Computed values

With HSE06, we obtain for Rb2Bi(ClO4)5 in P-1, no. 2 a computed energy band gap of 6.08 eV.